Calculations on cobalt metagermanate (#155) (no spin) with rSCAN (remark: doubtful: it includes the strain energy of another functional's geometry) yield a ΔE vs. the FM-initialized calculation of 1216 meV per Co atom.
Calculations on Al5S21Y9 (#146) with r²SCAN yield a modulus of rigidity (G) of 37.5 GPa, a Young's modulus E of 94.8 GPa, a Poisson's ratio of 0.26, a calculated density of 3.63 g/cm3, a B of 66.4 GPa and a universal elastic anisotropy (A_U) of 0.09.
With r2SCAN+rVV10, we obtain for Ag3Br8Sb (#166) a net magnetic moment of the monolayer of 2 μB per formula unit, a vertical distance between the top and bottom atoms of a layer of 3.29 Å, a bulk interlayer spacing of 6.12 Å and a closest atomic contact between neighboring layers of 3.70 Å.
Calculations on Ag2F6Pd (#136) with r2SCAN+SOC (remark: The undoped crystal's own electrons and holes change the coefficient by 10 μV/K or more up to 10¹⁸ per cm³ at 600 K and up to 10²⁰ at 900 K, and the second set's often at heavier doping and lower temperature too. Those values, of which some even have their sign reversed, hang on the gap, and on giving electrons and holes the same relaxation time. r2SCAN usually makes a gap too narrow; The holes are so heavy that they may hop rather than move in bands, which the calculation assumes) yield a Seebeck tensor component S_aa at 600 K without doping of -691 μV K⁻¹, a Seebeck tensor component S_aa at 900 K without doping of -481 μV K⁻¹, an intrinsic Seebeck coefficient along the c axis at 600 K of 962 μV K⁻¹ and an intrinsic Seebeck coefficient along the c axis at 900 K of 701 μV K⁻¹.
With HSE06, we obtain for CaSn2Te3 (P-3m1) a calculated electronic band gap of 0.95 eV.
Calculations on Ti2RhPt (C2/m) with r²SCAN yield a zz component of the Ti electric-field-gradient tensor in its principal axis system of 0.40 ×10²¹ V/m², an EFG asymmetry parameter η at the Ti site of 0.84, an unsigned quadrupole coupling constant (QCC) of Ti of 2.42 MHz, a highest nuclear quadrupole resonance frequency of titanium of 0.479 MHz, a zz component of the Rh electric-field-gradient tensor in its principal axis system of 3.38 ×10²¹ V/m² and an EFG asymmetry parameter η at the Rh site of 0.12.
Calculations on ordered Hg0.75Cd0.25Se (#31) with r2SCAN+rVV10 yield a Fermi-level DOS including spin-orbit effects of 0.00 per eV per atom.
With r²SCAN, we obtain for Nb2Se3 (#12) a Nb 4d PDOS per atom integrated over occupied states of 4.2, a DOS-weighted average of E − E_F over occupied Nb 4d states of -2.78 eV, a Se 4p PDOS per atom integrated over occupied states of 4.3 and a DOS-weighted average of E − E_F over occupied Se 4p states of -3.76 eV.
Calculations on Se_In in AsIn3Se6 (#2) (site 2i at 0.35 0.64 0.64) with r2SCAN+rVV10 with HSE06 band edges yield a zero-phonon line (ZPL) for hole capture at q = 0 of 0.85 eV, a lattice relaxation energy for hole capture by the 0 charge state of 0.49 eV, a mean phonon energy ħω for hole capture at q = 0 of 13 meV, a lower-bound Huang-Rhys factor for capture of a hole by the defect with charge 0 of 36.8 and a classical nonradiative hole-trapping barrier (defect charge 0 before capture) of 0.07 eV.
Calculations on GeIr2Sb (#26) with r²SCAN yield an unscreened Drude ħω_p of 3.62 eV, a lowest unscreened intraband plasma energy over electric-field directions of 2.62 eV, a lowest-energy plasmon of 21.59 eV, an α_s (opaque sample) of 53 %, a fraction of daylight transmitted by a 10-nm-thick film of 22 % and a width of the energy range where the principal components of Re ε differ in sign of 0.03 eV.
With r2SCAN+rVV10, we obtain for CaI12La6Os (#148) a zz component of the Ca electric-field-gradient tensor in its principal axis system of 0.16 ×10²¹ V/m², an EFG asymmetry parameter η at the Ca site of 0.00, an unsigned quadrupole coupling constant (QCC) of Ca of 0.155 MHz, a highest nuclear quadrupole resonance frequency of calcium of 0.033 MHz, a zz component of the La electric-field-gradient tensor in its principal axis system of -4.19 ×10²¹ V/m² and an EFG asymmetry parameter η at the La site of 0.44.
With r²SCAN, we obtain for AsNbO4 (#33) a ΔH_f of -2.19 eV per atom.
With r²SCAN, we obtain for BiInO3 (Pna21) (-1.2% biaxial strain in the (001) plane) a lowest zone-center optical phonon frequency (negative if imaginary) of 64.06 cm⁻¹, a direction-averaged optical dielectric constant of 5.391 and an isotropically averaged refractive index n(λ → ∞) of 2.322.
Calculations on BaRh2IrGa4 (R-3m) with r²SCAN yield an imaginary part of the interband dielectric function at 3 eV of 9.6 and an imaginary part of the interband dielectric function at 5 eV of 5.9.
Calculations on Ba5Ru2O10 (C2221) with r²SCAN yield a % change in a per 1% change in cell volume of 0.41, a per cent change in b-axis length for a unit-cell volume change of 1 per cent of 0.46 and a linear strain along c (%) per 1% increase in volume of 0.14.
Calculations on Cl6Na2PbSr (#146) with HSE06 yield a calculated E_g^dir of 5.30 eV, a calculated band gap in the presence of spin-orbit coupling of 4.64 eV and a calculated SOC-corrected minimum direct gap of 4.64 eV.